DFT results

When La₂AsO₄(N₃) (P1̄, #2) is calculated with r2SCAN+rVV10, the density is 4.51 g/cm3 and the ΔE vs. competing phases is 106 meV per atom.
When intermetallic Nb₂Co₇Pt₁₁ (P4/mmm, #123) is calculated with r2SCAN, the density is 16.10 g/cm3, the ΔE vs. competing phases is 40 meV per atom, the cohesive energy per atom is 5.75 eV atom⁻¹ and the density of states at the Fermi energy is 0.37 per eV per atom.
We ran r2SCAN on the lithium beryllium zinc germanide Li₅BeZnGe₂ (P3m1, #156) and found that its density is 3.51 g/cm3, its ΔE vs. competing phases is 43 meV per atom, its cohesive energy per atom is 2.62 eV atom⁻¹ and its density of states at the Fermi energy is 0.13 per eV per atom.
We ran r2SCAN on the yttrium magnesium aluminum silicide Y₃Mg₃Al₂Si (P6̄2m, #189) and found that its density is 3.37 g/cm3, its ΔE vs. competing phases is 65 meV per atom, its cohesive energy per atom is 3.66 eV atom⁻¹ and its density of states at the Fermi energy is 0.62 per eV per atom.
We ran r2SCAN on RbZn4As3 (P4/mmm) and found that its density is 5.28 g/cm3.
When intermetallic Zr₂Au (I4/mmm, #139) is calculated with r2SCAN+rVV10, the density is 10.04 g/cm3, the ΔE vs. competing phases is 3 meV per atom, the cohesive energy per atom is 5.71 eV atom⁻¹ and the density of states at the Fermi energy is 0.41 per eV per atom.
We ran r2SCAN on IrZn (P63/mmc) and found that its density is 15.43 g/cm3, its cohesive energy per atom is 4.50 eV atom⁻¹ and its density of states at the Fermi energy is 0.38 per eV per atom.
We ran r2SCAN on the calcium manganese phosphide CaMn₂P₂ (P3̄m1, #164) and found that its density is 3.60 g/cm3 and its cohesive energy per atom is 4.05 eV atom⁻¹.
When the zirconium vanadium silicide ZrVSi₂ (P4/mmm, #123) is calculated with PBEsol, the density is 4.926 g/cm3, the average nearest-neighbour interatomic distance is 2.546 Å, the unit-cell parameter a is 3.623 Å, the unit-cell parameter c is 5.092 Å and the ⟨d⟩ from the Si site to its 6 NNs is 2.557 Å.
When intermetallic NbAl (I4₁/amd, #141) is calculated with PBEsol, the density is 6.030 g/cm3, the average nearest-neighbour interatomic distance is 2.765 Å, the unit-cell parameter a is 3.910 Å, the unit-cell parameter c is 8.637 Å and the ⟨d⟩ from the Nb site to its 12 NNs is 2.864 Å.
When the mercury platinum iodide HgPt₂I₆ (P1̄, #2) (spin-paired calculation) is calculated with r2SCAN+rVV10, the density is 7.12 g/cm3 and the cohesive energy per atom is 2.57 eV atom⁻¹.
We ran r2SCAN on CaYAgS3 (R3m) and found that its density is 3.95 g/cm3 and its cohesive energy per atom is 4.83 eV atom⁻¹.
We ran PBEsol on dihafnium silicide (I4/mcm, #140) and found that its density is 11.73 g/cm3 and its density of states at the Fermi energy is 0.43 per eV per atom. In experiments on Hf2Si (I4/mcm), the density is 11.7 g/cm³ (C16, X-ray density).
We ran r2SCAN on ilmenite-type magnesium titanate and found that its density is 3.91 g/cm3, its ΔE vs. competing phases is -20 meV per atom and its cohesive energy per atom is 6.22 eV atom⁻¹. In the lab, it shows a density of 3.85 g/cm³ (hexagonal, 298 K).
When ThPtGe (P63/mmc) is calculated with r2SCAN, the density is 12.66 g/cm3, the cohesive energy per atom is 6.36 eV atom⁻¹ and the density of states at the Fermi energy is 0.402 per eV per atom.
When Mn2OsPt3Zn2 (P4/mmm) is calculated with r2SCAN, the density is 14.98 g/cm3, the cohesive energy per atom is 4.80 eV atom⁻¹ and the density of states at the Fermi energy is 0.543 per eV per atom.